{"formula": "Ba3Sn2O9H4", "sg": "C2, monoclinic", "xc": "r2SCAN+rVV10", "magnetic moment [μB/formula unit]": 0.00}
{"formula": "SnNi4La", "sg": "P-6m2, hexagonal", "xc": "GGA-PBEsol", "net magnetic moment [μB/formula unit]": 0.00}
{"formula": "Ni2K5O6", "sg": "C2, monoclinic", "xc": "r²SCAN", "net moment [μB per formula unit]": 0.00}
{"formula": "Hf15PbO32", "sg": "P1, triclinic", "xc": "r²SCAN", "net magnetic moment per formula unit [μB]": 0.00}
{"formula": "Ca2Ni3Rh", "sg": "R-3m", "xc": "r2SCAN+rVV10", "net magnetic moment [μB/formula unit]": 0.33}
{"formula": "Co6WSi", "sg": "P-6m2, hexagonal", "xc": "r²SCAN", "remark": "the magnetic order is undecided", "total spin moment [μB per formula unit]": 5.7}
{"formula": "Sn5OsRu8ReTa3Lu2", "sg": "I-4m2, tetragonal", "xc": "r²SCAN", "total spin moment per formula unit [μB]": 0.00}
{"formula": "BiPdEr", "sg": "F-43m, cubic", "xc": "LDA+U", "remark": "other calculations of this phase find no net moment", "net moment [μB per formula unit]": 2.95}
{"formula": "TaFeP2", "sg": "Pnma", "xc": "r²SCAN", "net magnetic moment [μB per formula unit]": 1.9}
{"formula": "IrOsO4", "sg": "Pmmm", "xc": "GGA-PBEsol", "total spin moment [μB/formula unit]": 0.00}
{"formula": "IrSr2BaO6", "sg": "C2/m, monoclinic", "xc": "MS0", "magnetic moment per formula unit [μB]": 0.04}
{"formula": "ZnCo2", "sg": "Fd-3m, cubic", "xc": "GGA-PBE", "magnetic moment [μB/formula unit]": 3.11}
{"formula": "Tl6MnNbS8", "sg": "P-43m", "xc": "r2SCAN+rVV10", "magnetic moment [μB/formula unit]": 2.00}
{"formula": "MgCaBaP2", "sg": "Cmc21, orthorhombic", "xc": "r²SCAN", "total spin moment [μB per formula unit]": 0.00}
{"formula": "pentamagnesium digallide", "sg": "Ibam, orthorhombic", "xc": "r²SCAN", "total magnetic moment per formula unit [μB]": 0.00}
{"formula": "MnSc2Se4", "sg": "Fd-3m", "xc": "r2SCAN+rVV10", "magnetic moment [μB per formula unit]": 0.00}
{"formula": "Ca2SeS", "sg": "P63/mmc, hexagonal", "xc": "r2SCAN+rVV10", "magnetic moment [μB/formula unit]": 0.00}
{"formula": "Au2Sr", "sg": "P6/mmm, hexagonal", "xc": "GGA-PBE", "net moment [μB per formula unit]": 0.00}
{"formula": "Ga2Sc2Sr3BaO10", "sg": "P21, monoclinic", "xc": "r²SCAN", "magnetic moment per formula unit [μB]": 0.00}
{"formula": "NiVF6", "sg": "R-3", "xc": "BEEF-vdW", "remark": "not the ground state", "magnetic moment [μB/formula unit]": 3.00}
{"formula": "Cu2Ni2Co", "sg": "P-3m1, trigonal", "xc": "HSE", "remark": "doubtful: the cells may be in different spin or electronic states, so their differences needn't come from the stated change", "net moment per formula unit [μB]": 3.46}
{"formula": "Remeika phase Sn13Rh4Ca3", "xc": "r²SCAN", "net moment [μB per formula unit]": 0.00}
{"formula": "Mn2FeInN", "sg": "P4/mmm", "xc": "SCAN", "remark": "doubtful: it relaxed to a cell whose proportions differ from the given one's by over 8%; other calculations of this phase find no net moment", "total spin moment [μB/formula unit]": 8.89}
{"formula": "V2LaB6", "sg": "Immm, orthorhombic", "xc": "GGA-PBE", "magnetic moment [μB/formula unit]": 0.00}
{"formula": "CoTa2Ti2", "sg": "I4/mmm, tetragonal", "xc": "r²SCAN", "magnetic moment per formula unit [μB]": 0.00}
{"formula": "AgHgC2O6", "sg": "C2/c, monoclinic", "xc": "r²SCAN", "magnetic moment [μB per formula unit]": 0.00}
{"formula": "SrCaSeS", "sg": "P4mm", "xc": "vdW-DF-cx", "total magnetic moment per formula unit [μB]": 0.00}
{"formula": "FeLiP", "sg": "P4/nmm, tetragonal", "xc": "r2SCAN+rVV10", "net moment [μB per formula unit]": 0.00}
{"formula": "Cu3TaTe4", "sg": "I-42m", "xc": "r2SCAN+rVV10", "total spin moment per formula unit [μB]": 0.00}
{"formula": "PaTlS3", "sg": "Pnma, orthorhombic", "xc": "r2SCAN+rVV10", "total magnetic moment [μB per formula unit]": 0.00}
{"formula": "Ni4ScP2", "sg": "Cmmm, orthorhombic", "xc": "r²SCAN", "total magnetic moment per formula unit [μB]": 0.00}
{"formula": "InY5", "sg": "Cm, monoclinic", "xc": "r²SCAN", "net magnetic moment [μB per formula unit]": 0.00}